First-principles data

double perovskite CaO6Sr2Te was studied in PBEsol, where its crystal density equals 5.27 g cm⁻³ and its formation energy with respect to competing phases equals -32 meV per atom.

Within r2SCAN, CeGeSi (space group I41md) is found to have a crystal density of 6.13 g cm⁻³, a formation energy with respect to competing phases of 49 meV per atom, an E_coh per atom of 4.81 eV atom⁻¹ and a Fermi-level density of states of 0.73 per eV per atom.

orthorhombic Ni-Pd compound Ni3Pd5 (space group Cmmm) was studied in r2SCAN, where its crystal density equals 10.9 g cm⁻³.

Within r2SCAN, hexagonal Mg2Sn3O8 (magnesium tin oxide) (space group P6_3mc) is found to have a crystal density of 5.61 g cm⁻³, a formation energy with respect to competing phases of 67 meV per atom and an E_coh per atom of 4.91 eV atom⁻¹.

monoclinic BiRuO4 (bismuth ruthenium oxide) (space group P2_1) was studied in r2SCAN, where its crystal density equals 8.16 g cm⁻³, its formation energy with respect to competing phases equals 5 meV per atom and its E_coh per atom equals 4.52 eV atom⁻¹.

cubic CeOs4Sb12 (cerium osmium antimonide) (space group Im-3) was studied in r2SCAN, where its crystal density equals 9.58 g cm⁻³.

Within r2SCAN+U, rhombohedral FeRhO3 (iron rhodium oxide) (space group R-3) is found to have a crystal density of 6.57 g cm⁻³ and a formation energy with respect to competing phases of 45 meV per atom.

Within r2SCAN, monoclinic AlNaSSe3Zn2 (space group Cm) is found to have a crystal density of 3.961 g cm⁻³, an average distance from each atom to its closest neighbor of 2.383 Å, an a of 8.433 Å, a unit-cell parameter b of 8.291 Å, a c-axis lattice parameter of 6.776 Å and a cell angle beta (conventional cell) of 127.3 °.

Within r2SCAN+rVV10, amorphous Zr0.56Hf0.37La0.07O1.09N0.59 (remark: a learned potential made the glass) is found to have a mass per unit volume of 7.102 g cm⁻³, a modulus of elasticity of 139.280 GPa, an average cation coordination number of 6.032, an average bond distance of 2.170 Å and a formation energy relative to the pure elements of -2.944 eV atom⁻¹.

monoclinic Ni2P31Si17Zn14 (space group P2) was studied in r2SCAN, where its crystal density equals 3.43 g cm⁻³, its formation energy with respect to competing phases equals 40 meV per atom and its E_coh per atom equals 3.71 eV atom⁻¹.

ScWCu2C (space group P4/nmm) was studied in r2SCAN, where its crystal density equals 9.52 g cm⁻³, its formation energy with respect to competing phases equals 116 meV per atom, its E_coh per atom equals 5.67 eV atom⁻¹ and its Fermi-level density of states equals 0.33 per eV per atom.

Within PBEsol, cubic Ni-Mg compound Ni7Mg (space group Fm-3m) (biaxial ε∥ = -0.5%, (001) plane) is found to have a crystal density of 8.323 g cm⁻³, an average distance from each atom to its closest neighbor of 2.476 Å, a distance from nickel to the closest atom in its first coordination shell of 2.476 Å, a longest Ni–neighbour distance in the first coordination sphere of 2.490 Å and a strain perpendicular to the (001) plane of 0.614 %.